Formula	Symmetry	Functional	Volume of the unit cell [Å³]	Number of formula units Z
orthorhombic Zr₂GeO₆	Immm	rigid-ion Morse (force field)	187.2	2